DFT results

We ran r2SCAN meta-GGA on tetragonal WO3 [P4/ncc] and found that its cell volume V (16 atoms) is 216.6 Å³ and its volume per atom is 13.54 Å³.
We ran r2SCAN meta-GGA on Ca2IrGe3 [Fmmm] and found that its cell volume V (48 atoms) is 1067 Å³.
We ran GFN1-xTB (tight binding) on InGaBAlP4 [#6] and found that its cell volume V (16 atoms) is 321.5 Å³.
We ran revPBE+D3(BJ) on GaAs [#194] and found that its cell volume V is 74.25 Å³ and its number of formula units Z is 2.